Crystal  Symmetry  Theory  Result
C6H6N4O4  Cc  r2SCAN+rVV10  electron mass parallel to the b-axis 2.3 m₀; electron effective mass at 15° from c* 5.8 m₀; effective electron mass at 15° to the a direction 7.5 m₀
trigonal ordered Mg0.5Cd0.5S  P3m1, no. 156  DFT (r2SCAN)  electron effective mass in the ab plane 0.23 m₀; electron effective mass along the c axis 0.24 m₀
monoclinic Na2PuS4Sr  P2/m, no. 10  DFT (r2SCAN)  electron mass parallel to the b-axis 2.4 m₀; electron effective mass along the c axis 2.5 m₀; electron effective mass m* parallel to the reciprocal axis a* 32 m₀
monoclinic F5InNaRb  C2/c, no. 15  DFT (r2SCAN)  m_e* (9° from [001]) 0.58 m₀; conduction-band effective mass normal to that direction 0.64 m₀